First-principles data

| Crystal | Symmetry | System | Functional | Result |
|---|---|---|---|---|
| Rh2CoAl | - | (11-20) film, about 8 Å thick, with Ni for the outermost Al | PBEsol | magnetic moment per atom 0.5 μB/atom |
| Sr3Pt4As4 | Pmmm | - | r2SCAN | calculated band gap 0.0 eV |